Calculations on Ta<sub>2</sub>WRu<sub>5</sub>B<sub>2</sub> [P4/mbm, no. 127] with r²SCAN yield a unit cell volume (20 atoms) of 261.2 Å³ and a volume per atom of 13.06 Å³.
Calculations on Li<sub>5</sub>Ti<sub>7</sub>Os<sub>6</sub> [P4/mmm, no. 123] with r2SCAN+rVV10 yield a unit cell volume (Z = 1) of 292.9 Å³.
Calculations on BaZnAsH [P4/nmm, no. 129] with GGA-PBEsol yield a unit cell volume of 162.7 Å³ and a number of formula units Z of 2.
With PET-OMat-S+D3(BJ) (machine-learned potential), we obtain for TiPtS4 [P2/m] a unit cell volume (Z = 1) of 110.3 Å³.
With r²SCAN, we obtain for Lu<sub>3</sub>Hg<sub>5</sub>Tl [P6<sub>3</sub>/mcm, no. 193] a unit cell volume (18 atoms) of 421.4 Å³ and a volume per atom of 23.41 Å³.
Calculations on BeCd<sub>3</sub>SeTe<sub>3</sub> [Pmm2, no. 25] with MS-PBEl yield a unit cell volume of 243.0 Å³ and a number of atoms in the cell of 8.
With rev-vdW-DF2, we obtain for Ti<sub>2</sub>VMoS<sub>8</sub> [Pmm2, no. 25] a unit cell volume (Z = 1) of 217.5 Å³.
Calculations on CaPbZr<sub>2</sub>O<sub>6</sub> [P4/mmm, no. 123] with SevenNet-0+D3(BJ) (machine-learned potential) yield a unit cell volume of 144.2 Å³ and a number of atoms in the cell of 10.
Calculations on Mg<sub>3</sub>W<sub>5</sub>Ag<sub>2</sub> [P4/mmm, no. 123] with r²SCAN yield a unit cell volume of 170.4 Å³ and a number of atoms in the cell of 10.
With r²SCAN, we obtain for BaHBr<sub>2</sub> [P2/m, no. 10] a unit cell volume of 232.8 Å³ and a number of atoms in the cell of 8.
Calculations on L12 AgCu<sub>3</sub> [Pm-3m, no. 221] with r²SCAN yield a unit cell volume (4 atoms) of 51.92 Å³.
With HSE12, we obtain for RuPt<sub>4</sub>Pd [P4/mmm, no. 123] (remark: doubtful: the cells may be in different spin or electronic states, so their differences needn't come from the stated change) a unit cell volume of 88.17 Å³ and a number of atoms in the cell of 6.
Calculations on Ta<sub>3</sub>S<sub>4</sub> [P6<sub>3</sub>/m, no. 176] with r²SCAN yield a unit cell volume (Z = 2) of 268.4 Å³.
With GGA-PBEsol, we obtain for Y2PdInSn4 [P4/mmm] a unit cell volume of 182.3 Å³ and a number of atoms in the cell of 8.
Calculations on LiCa3OsO6 [R-3c] with BLYP yield a unit cell volume (hexagonal axes, 66 atoms) of 846.1 Å³ and a volume per atom of 12.82 Å³.
With PET-MAD-S 1.6 (machine-learned potential), we obtain for ReMoO<sub>6</sub> [P4mm, no. 99] a unit cell volume of 107.7 Å³ and a number of atoms in the cell of 8.
With PET-OMAD-S (machine-learned potential), we obtain for Ag2ZnGeS2Se2 [Fmm2] a unit cell volume of 719.5 Å³, a number of atoms in the cell of 32 and a volume per atom of 22.49 Å³.
Calculations on RbWO3 [Fd-3m] with r2SCAN+rVV10 yield a unit cell volume (Z = 16) of 1178 Å³.
Calculations on LiBrO<sub>4</sub>·3H<sub>2</sub>O [P6<sub>3</sub>mc, no. 186] with r2SCAN+rVV10 yield a unit cell volume of 273.9 Å³ and a number of formula units Z of 2.
With GGA-PBEsol, we obtain for Cs<sub>4</sub>Mg<sub>2</sub>Cd<sub>2</sub>Sb<sub>3</sub>As [Fmm2, no. 42] a unit cell volume of 1637 Å³ and a number of formula units Z of 4.
Calculations on Ca<sub>2</sub>NiH<sub>6</sub> [Fm-3m, no. 225] with r²SCAN yield a unit cell volume of 343.1 Å³ and a number of atoms in the cell of 36.
Calculations on TiV<sub>8</sub> [I4/mmm, no. 139] with GGA-PBE yield a unit cell volume of 249.7 Å³, a number of atoms in the cell of 18 and a volume per atom of 13.87 Å³.
With PET-MAD-S 1.6 (machine-learned potential), we obtain for Si<sub>5</sub>GeSn<sub>4</sub> [R3m, no. 160] a unit cell volume (hexagonal axes) of 783.1 Å³ and a number of formula units Z of 3.
Calculations on BaCd<sub>2</sub>P<sub>2</sub> [P-3m1, no. 164] with GGA-PBEsol yield a unit cell volume of 123.8 Å³ and a number of formula units Z of 1.
With r²SCAN, we obtain for Mo<sub>6</sub>N<sub>7</sub> [Fm-3m, no. 225] a unit cell volume (Z = 4) of 564.7 Å³.
Calculations on chalcopyrite ZnSnAs2 [I-42d] with GGA-PBEsol yield a unit cell volume (16 atoms) of 401.3 Å³ and a volume per atom of 25.08 Å³.
With GFN1-xTB (tight binding), we obtain for Ru<sub>7</sub>Pt [P-6m2, no. 187] a unit cell volume (Z = 1) of 117.4 Å³.
With GGA-PBEsol, we obtain for InGaNAs [P3m1, no. 156] a unit cell volume (4 atoms) of 75.41 Å³.
Calculations on Sc2SbTe [P4/mmm] with r²SCAN yield a unit cell volume of 102.0 Å³, a number of atoms in the cell of 4 and a volume per atom of 25.50 Å³.
With r2SCAN+U, we obtain for SrMn<sub>2</sub>V<sub>2</sub>O<sub>8</sub> [I4<sub>1</sub>cd, no. 110] a unit cell volume (104 atoms) of 1341 Å³.
Calculations on Mg<sub>3</sub>RuPd<sub>2</sub>In<sub>3</sub> [P-62m, no. 189] with GGA-PBEsol yield a unit cell volume (Z = 1) of 163.8 Å³.
Calculations on Rb4NiO4 [C2/m] with r²SCAN yield a unit cell volume (18 atoms) of 358.2 Å³ and a volume per atom of 19.90 Å³.